First-principles data

HSE run on amorphous Hf2Si2O5N2, Os on Hf's site, mean over sites (remark: this method missed its lab check in oxides; a learned potential made the glass) finished: vertical CTL (+2 → +1) vs. VBM = 2.13 eV, unrelaxed charge transition level, energy below E_CBM, +2 → +1 in the +2 geometry = 2.26 eV, vertical CTL (+1 → 0) vs. VBM = 2.88 eV, unrelaxed charge transition level, energy below E_CBM, +1 → 0 in the +1 geometry = 1.51 eV, vertical CTL (0 → +1) vs. VBM = 0.89 eV, unrelaxed charge transition level, energy below E_CBM, 0 → +1 in the 0 geometry = 3.49 eV